First-principles data

Within r2SCAN, tetragonal CuInCl$_4$ [I$\bar{4}$] (remark: doubtful) is found to have a reciprocal of the direction-averaged inverse hole effective mass of 8.360 mₑ.

Within r²SCAN with spin–orbit coupling, rhombohedral Li$_4$SnSb$_2$ [R$\bar{3}$m] is found to have a spin splitting of the valence band of 0.00 meV, a valence-band spin-splitting strength α$_v$ of 0.00 eV Å, a CB spin splitting of 0.00 meV and a spin-splitting parameter α of the conduction band of 0.00 eV Å.

monoclinic PdAg$_2$Sn$_4$ [C2/m] was studied in r²SCAN+rVV10, where its G-modulus equals 18 GPa and its elastic modulus equals 49 GPa.

The (11-1) surface of Pd5As [C2/m] (ending in 2 Pd over Pd) was studied in r2SCAN, where its workfunction equals 4.72 eV.